First-principles data

CsPbClI2 (Pmmm) by DFT (PBE) → volume of the unit cell (Z = 1) 228.3 Å³
YSc4InN6 (C2/m) by DFT (PBEsol) → volume of the conventional unit cell 287.0 Å³, number of atoms in the cell 24
monoclinic La2C2P4ClF (Pm, #6) by DFT (r2SCAN) → unit cell volume (10 atoms) 220.9 Å³
orthorhombic cadmium mercury zinc sulfide (Cd2HgZnS4) (Pmm2, #25) by r2SCAN0+SOC → unit cell volume 189.1 Å³, number of atoms in the cell 8
monoclinic Nb3VC2Si2 (Pm, #6) by DFT (PBEsol) → unit cell volume (Z = 1) 105.0 Å³
trigonal calcium zinc oxide (Ca2ZnO3) (P-3m1, #164) by r2SCAN+D4 → conventional cell volume 72.95 Å³, number of atoms in the cell 6
rhombohedral Hg2Zn2SeTe3 (R3m, #160) by DFT (PBE) → unit cell volume (hexagonal axes) 757.8 Å³, number of atoms in the cell 24
CdO (Fm-3m) by SevenNet-l3i5 (machine-learned potential) → volume of the unit cell (Z = 4) 109.7 Å³
orthorhombic YCu3AgZn2 intermetallic (Fmm2, #42) by PET-OMat-S (machine-learned potential) → conventional cell volume (Z = 4) 442.4 Å³
tetragonal ScAsTe (P4/nmm, #129) by DFT-LDA → cell volume 125.3 Å³, number of formula units Z 2
tetragonal vanadium selenide (VSe4) (P4/mcc, #124) by MACE-MPA-0 (machine-learned potential) → cell volume (Z = 2) 217.9 Å³
orthorhombic calcium aluminum germanide (Ca4AlGe3) (Pmm2, #25) by DFT (r2SCAN) → unit-cell volume 204.0 Å³, number of atoms in the cell 8
monoclinic ThCBr (P21/c, #14) by r2SCAN+rVV10 → unit-cell volume 282.5 Å³, number of formula units Z 4
rhombohedral K2MoCl3Br3 (R3m, #160) by MACE-MPA-0 (machine-learned potential) → volume of the conventional unit cell (hexagonal axes) 857.6 Å³, number of atoms in the cell 27, volume per atom 31.76 Å³
YRhPtSi2 (P4/nmm) by DFT (r2SCAN) → volume of the unit cell 167.3 Å³, number of atoms in the cell 10
orthorhombic Nb2Mn2FeAl intermetallic (Cmcm, #63) by DFT (PBEsol) → unit cell volume 319.9 Å³, number of atoms in the cell 24, volume per atom 13.33 Å³
tetragonal LiCa2NS (P4/mmm, #123) by DFT (r2SCAN) → volume of the unit cell 87.70 Å³, number of formula units Z 1
orthorhombic Ge5Sn7 (Pmm2, #25) by DFT (PBEsol) → volume of the unit cell 354.4 Å³, number of atoms in the cell 12
tetragonal Sc2BC2 (I4/mmm, #139) by DFT (r2SCAN) → volume of the conventional unit cell 119.1 Å³, number of formula units Z 2, volume per atom 11.91 Å³
TiMoC (R3m) by DFT (PBEsol) → conventional cell volume (hexagonal axes, Z = 3) 112.3 Å³
PtPd2NiGe4 (Pm) by DFT (PBE) → unit cell volume 128.0 Å³, number of atoms in the cell 8
Ti4CuO2 (C2/m) by DFT (r2SCAN) → cell volume 345.5 Å³, number of atoms in the cell 28
rhombohedral InGaSbBi (R3m, #160) by DFT (PBEsol) → unit cell volume (hexagonal axes) 397.9 Å³, number of atoms in the cell 12, volume per atom 33.16 Å³
hexagonal RbInPH (P63mc, #186) by mBEEF → unit cell volume 204.6 Å³, number of atoms in the cell 8